ordered Hg0.5Zn0.5Se (I-42d, tetragonal), F dopant on a Se site (F_{Se}); HSE06; trap level E_t − E_v (+1/0) 1.00 eV; trap depth E_c − E_t (+1/0) 0.00 eV
AlN, interstitial H atom neighboring a N-site vacancy (H_{i}–V_{N}); PBE0; trap level E_t − E_v (0/-1) 5.14 eV; trap level E_t − E_v (-1/-2) 5.65 eV
BaSr2F6 (I4/mmm), Li on Sr's site; HSE06 (remark: further charges may be stable); trap level E_t − E_v (0/-1) 1.38 eV; trap depth E_c − E_t (0/-1) 7.28 eV
non-crystalline O75W25, P dopant on an O site (P_{O}), mean over sites; HSE06 (remark: this method failed its lab check; a learned potential made the glass; the carrier often lies away from the defect); trap level E_t − E_v (+1/0) 3.25 eV; trap depth E_c − E_t (+1/0) 0.52 eV
BaAsSe3 (P21/c, monoclinic), I dopant on a Se site (I_{Se}), site 4e at 0.36 0.5 0.27; HSE06; trap level E_t − E_v (+1/0) 1.37 eV; trap depth E_c − E_t (+1/0) 1.05 eV; trap level E_t − E_v (0/-1) 1.41 eV; trap depth E_c − E_t (0/-1) 1.01 eV
defect chalcopyrite ZnGa2S4 (I-4, tetragonal), F dopant on a S site (F_{S}); r²SCAN with HSE06 band edges; trap level E_t − E_v (+1/-1) 2.35 eV; trap depth E_c − E_t (+1/-1) 1.19 eV
Y3CuSiS7 (P63, hexagonal), F dopant on a S site (F_{S}), site 6c at 0.11 0.58 0.74; HSE06; trap level E_t − E_v (+1/-1) 2.15 eV; trap depth E_c − E_t (+1/-1) 0.60 eV
coesite (SiO2), Fe dopant on a Si site (Fe_{Si}), site 8f at 0.22 0.41 0.46; HSE06; trap level E_t − E_v (+1/0) 0.54 eV; trap depth E_c − E_t (+1/0) 7.17 eV; trap level E_t − E_v (0/-1) 1.85 eV; trap depth E_c − E_t (0/-1) 5.85 eV; trap level E_t − E_v (-1/-2) 6.72 eV; trap depth E_c − E_t (-1/-2) 0.99 eV
Sr3Ta6Si4O26 (P-62m, hexagonal), N dopant on an O site (N_{O}), site 3g at 0.71 0 0.5; DD-RSH-CAM (remark: further charges may be stable); trap level E_t − E_v (+3/+2) 2.47 eV; trap depth E_c − E_t (+3/+2) 3.90 eV; trap level E_t − E_v (+2/+1) 2.73 eV; trap depth E_c − E_t (+2/+1) 3.63 eV; trap level E_t − E_v (+1/-1) 3.32 eV; trap depth E_c − E_t (+1/-1) 3.04 eV
Ca2ZrTiSi2O10 (P-1, triclinic), La dopant on a Ca site (La_{Ca}); HSE06 (remark: further charges may be stable); trap level E_t − E_v (+1/0) 3.97 eV; trap depth E_c − E_t (+1/0) 1.04 eV
bridgmanite (MgSiO3) (Pnma, orthorhombic), Si self-interstitial (Si_{i}); r²SCAN with HSE06 band edges (remark: further charges may be stable); trap level E_t − E_v (+4/+2) 3.25 eV; trap depth E_c − E_t (+4/+2) 4.68 eV; trap level E_t − E_v (+2/0) 6.16 eV; trap depth E_c − E_t (+2/0) 1.77 eV
Ca3VN3 (Cmcm), interstitial H; r²SCAN with HSE06 band edges; trap level E_t − E_v (+1/0) 0.93 eV; trap depth E_c − E_t (+1/0) 0.95 eV